Computed values

Fe₄CoPd₁₅ (P4/mmm) was studied in r2SCAN, where its states at the Fermi level equals 0.56 per eV per atom. Measurements on CsPrCdSe3 (Cmcm) find a density of 5.318 g/cm³ (orthorhombic, 153 K, calculated from X-ray cell). CsPrCdSe3 (Cmcm) was studied in r2SCAN+rVV10 (remark: 4f levels left out), where its energy above hull equals 0.0 meV/atom and its density equals 5.26 g/cm³. BaI₂·2H₂O (C2/c) was studied in r2SCAN, where its mean Bader basin volume (Ba) equals 27.0 Å³, its mean Bader basin volume (O) equals 17.3 Å³, its mean Bader basin volume (H) equals 2.5 Å³ and its mean Bader basin volume (I) equals 49.1 Å³. rhombohedral KNdTe₂(101̄4) with a CaF2-type NiSi₂(111) overlayer was studied in r2SCAN+rVV10, where its shortest distance across equals 2.62 Å and its interface dipole equals 0.63 eV. Within r2SCAN, KBa₂P₅O₁₅ (Pc) is found to have a bulk modulus of 42 GPa. Within r2SCAN, Y4Cu3Sb8 (I-42m) is found to have a theoretical band gap with spin-orbit coupling of 0.00 eV. Within r2SCAN, Pa3Pd2Si4 (C2/m) is found to have a states at the Fermi level per eV per atom of its element (Pa 6d) of 0.46, a states at the Fermi level per eV per atom of its element (Pa 5f) of 1.79, a states at the Fermi level per eV per atom of its element (Pd 4d) of 0.10 and a states at the Fermi level per eV per atom of its element (Si 3p) of 0.097. Experimentally, Sc2O3 (Ia-3) has a band gap of 6.0 eV (cubic). C-type Sc₂O₃ was studied in r2SCAN + spin-orbit coupling, where its r2SCAN gap with the coupling equals 4.43 eV. Zr5Pd9P7 (Amm2) was studied in r2SCAN (remark: metallic, and in good metals electrons carry most of the heat), where its bulk over shear modulus equals 2.91, its longitudinal sound speed equals 5.29 km/s, its transverse sound speed equals 2.57 km/s, its mean sound speed equals 2.89 km/s, its Debye temperature equals 343 K and its minimum lattice thermal conductivity equals 0.92 W/(m K). Within PET-MAD-S 1.6 (machine-learned potential), Ba₄ClF₇ (Pm) is found to have a lowest optical phonon at the zone centre (negative if imaginary) of 36.43 cm⁻¹. Within r2SCAN+U, Ba₂La₂NiTe₂O₁₂ (R3̄) is found to have a Curie Weiss temperature of -42 K. (NH₄)₂CrF₅·6H₂O (P3̄c1) was studied in r2SCAN+U+rVV10, where its effective density of valence states at 300 K equals 1.3e+21 per cm³, its distance to the next valence band of its spin equals 0.00 eV and its distance to the valence top of the other spin equals 1.34 eV. LaY3Se4 (Pm-3m) was studied in r2SCAN+rVV10, where its elastic constant (C11) equals 208 GPa, its elastic constant (C12) equals 21.3 GPa and its elastic constant (C44) equals 15.7 GPa. Within r2SCAN shifted to the HSE06 gap, Ca₆RuN₅ (Cmcm) is found to have a refractive index at 589 nm (along a) of 2.44, a refractive index at 589 nm (along b) of 2.47 and a refractive index at 589 nm (along c) of 2.45. Within r2SCAN+rVV10, monoclinic Ta₂O₅(110) with an orthorhombic Mo₂C(010) overlayer is found to have a shortest distance across of 2.07 Å and an interface dipole of 0.643 eV. Within HSEsol, Hg₂Au₁₁In₁₁Se₂₄ (P2) is found to have a net magnetic moment of 0.0 μB per atom.